DFT results

ScCuSSe (space group C2/m), (110) surface, 10.7 Å film by DFT (PBEsol) → CBM depth below vacuum 4.2 eV
ZnNi2O4 (space group I41/a), (110) surface, ending in O over Ni2O2 by r2SCAN meta-GGA → work function Φ 6.1 eV